According to r²SCAN, InCu₃ (No. 194) has a shear modulus of 37.2 GPa, a Young's modulus of 102 GPa, a Poisson's ratio σ of 0.36, a density of 9.16 g/cm³, a bulk modulus of elasticity of 123 GPa and a universal anisotropy index (5G_V/GR + KV/KR − 6) of 0.78.

At the r²SCAN level, the (010) surface of Bi4S3Se3 (Pmc21) (11.5 Å film) shows a surface ionization energy of 5.9 eV.